r²SCAN+rVV10 gives cubic Br6 Cs2 Na1 U1 (Fm-3m, cubic) a conventional cell volume (Z = 4) of 1487 Å³ and a volume per atom of 37.18 Å³.
r2SCAN predicts that triclinic Cd6 S5 Te1 (P1, triclinic) has a conventional cell volume of 323.1 Å³ and a number of atoms in the cell of 12.